With r²SCAN+rVV10 with HSE06 band edges, we obtain for PtTeS on MoTe2 (remark: unreliable, as it has next to no gap; this method failed a lab check: barrier for holes) an E$_{v}$(MoTe$_{2}$) - E$_{v}$(PtTeS) of 1.024 eV.
With r²SCAN+rVV10, we obtain for TiN(100) on AlInP$_{2}$(100) [zincblende (110)] a minimum interfacial distance of 2.68 angstrom and an interface dipole of -1.60 eV.
Calculations on MgLa$_{2}$VO$_{6}$ (space group R$\bar{3}$, no. 148) with DFT (PBEsol) yield a min. optical phonon freq. at Γ (imag. as negative) of 14.29 cm^-1.
With DFT (r2SCAN), we obtain for Rh$_{5}$Ir$_{4}$Pt (space group P4/mmm, no. 123) a N(E$_{F}$) of 1.09 per eV per atom.
With r²SCAN+rVV10, we obtain for Sr$_{3}$LaSb$_{3}$ (space group Cc, no. 9) a modulus of rigidity of 26.1 GPa, an elastic modulus of 64.6 GPa, a Poisson's ratio ν of 0.24, a crystal density of 5.27 g/cc, a bulk modulus B of 40.9 GPa and a universal anisotropic index of 0.27.
Calculations on CuPt-ordered InGaP2 (space group R3m) with HSE06 + spin-orbit coupling yield an intrinsic thermopower at 900 K with a scattering rate proportional to the density of states of -804 μV K⁻¹.
With HSE06 + spin-orbit coupling, we obtain for holes in TiSnO$_{4}$ (space group Cmmm, no. 65) a 900 K Seebeck coefficient when doped to 1e+18 carriers per cubic centimeter of 709 μV K⁻¹, a 900 K Seebeck coefficient when doped to 1e+19 carriers per cubic centimeter of 512 μV K⁻¹, a 900 K Seebeck coefficient when doped to 1e+20 carriers per cubic centimeter of 316 μV K⁻¹ and a 900 K Seebeck coefficient when doped to 1e+21 carriers per cubic centimeter of 145 μV K⁻¹.
With TASK, we obtain for Cs$_{4}$Mg$_{2}$Cd$_{2}$Sb$_{3}$P (space group Fmm2, no. 42) (at 1.5 GPa) a conduction-band effective mass of 0.26 m0.
With r²SCAN+U+rVV10, we obtain for C$_{10}$H$_{20}$MnO$_{12}$ (space group P$\bar{1}$, no. 2) a total magnetic moment per atom of 0.1 μB per atom.
Calculations on Ir4Co (space group I4/m) with HSE12s yield a total magnetic moment per atom of 0.5 μB per atom.
With r²SCANh, we obtain for Rh$_{2}$Si (space group Pnma, no. 62) a m$_{spin}$(Rh) of 0.24 μB.
With HSE06 + spin-orbit coupling, we obtain for holes in KSr$_{4}$(BO$_{3}$)$_{3}$ (space group Ama2, no. 40) (remark: The holes are so heavy that they may hop rather than move in bands, which the calculation assumes) a 600 K Seebeck coefficient when doped to 1e+18 carriers per cubic centimeter of 755 μV K⁻¹, a 600 K Seebeck coefficient when doped to 1e+19 carriers per cubic centimeter of 556 μV K⁻¹, a 600 K Seebeck coefficient when doped to 1e+20 carriers per cubic centimeter of 358 μV K⁻¹ and a 600 K Seebeck coefficient when doped to 1e+21 carriers per cubic centimeter of 154 μV K⁻¹.
With r²SCAN+rVV10, we obtain for Ra4Te3Se (space group Cmmm) an energy above hull (E$_{hull}$) of 14 meV per atom, a crystal binding energy relative to isolated atoms of 4.16 eV atom⁻¹, a crystal density of 6.30 g/cc and a spin-orbit-corrected formation energy per atom of -2.041 eV atom⁻¹.
With r²SCAN+U, we obtain for Sr2NiIrO6 (space group P21/c) a mean atoms-in-molecules (AIM) charge on Sr of 1.64 e, a mean atoms-in-molecules (AIM) charge on Ni of 1.41 e, a mean atoms-in-molecules (AIM) charge on Ir of 2.24 e and a mean atoms-in-molecules (AIM) charge on O of -1.15 e.
With hybrid DFT (HSE06), we obtain for a neutral vanadium vacancy defect (site 3 of 5) in V$_{12}$CuGe$_{3}$ (space group Pmmm, no. 47) (32-atom cell) a N(E) within ~0.4 eV of E$_{F}$ of 0.787 states/eV per atom.
With DFT-LDA, we obtain for a (0001) slab of Fe$_{2}$Co$_{3}$ (space group R$\bar{3}$m, no. 166) (8.1 Å film) a WF of 4.7 eV.
Calculations on calcium pyrovanadate (Ca$_{2}$V$_{2}$O$_{7}$) (space group P$\bar{1}$, no. 2) with DFT (r2SCAN) (remark: with a line 93% as strong at 339 cm⁻¹) yield a position of the strongest Raman peak between 120 and 400 cm⁻¹ of 384 cm^-1.
With r²SCAN+rVV10, we obtain for Ga$_{5}$As$_{3}$Te$_{3}$ (space group Pmm2, no. 25) a modulus of rigidity of 32.8 GPa, an elastic modulus of 81.3 GPa, a Poisson's ratio ν of 0.24, a crystal density of 5.53 g/cc, a bulk modulus B of 52.4 GPa and a universal anisotropic index of 0.67.
Calculations on Sb at the Si position in Y$_{3}$Ag$_{3}$Si$_{2}$Ge (space group P31m, no. 157) (1 in 6) with SCAN+rVV10 yield a substitution energy E$_{sub}$ of -0.2 eV.
With DFT (r2SCAN), we obtain for Mg$_{5}$In$_{3}$ (space group Fmmm, no. 69) a distance between the nearest magnesium and indium atoms of 3.10 angstrom.
With DFT (PBEsol), we obtain for Pd$_{2}$Ag (space group I4/mmm, no. 139) a volume per atom of 15 Å³/atom.
Calculations on a (11$\bar{2}$0) slab of Co$_{3}$AgCu$_{2}$ (space group P3m1, no. 156) (7.7 Å film) with hybrid DFT (HSE06) yield a total magnetic moment per atom of 1.0 μB per atom.
Calculations on niobium oxydichloride (NbOCl$_{2}$) (space group C2, no. 5) with r²SCAN+rVV10 yield an in-plane conduction-band effective mass of 0.72 m0, an electron effective mass for density of states calculations of 1.9 m0, a 300 K effective density of conduction-band states N$_{C}$ of 6.4e+19 per cm³, an energy difference between the first and second conduction bands of 0.31 eV, a hole effective mass m$_{p}$* of 24 m0 and an in-plane effective mass of holes of 27 m0.
With HSE06 + spin-orbit coupling, we obtain for electrons in LaY$_{15}$O$_{24}$ (space group C2, no. 5) a 300 K Seebeck coefficient when doped to 1e+18 carriers per cubic centimeter of -413 μV K⁻¹, a 300 K Seebeck coefficient when doped to 1e+19 carriers per cubic centimeter of -222 μV K⁻¹ and a 300 K Seebeck coefficient when doped to 1e+20 carriers per cubic centimeter of -74 μV K⁻¹.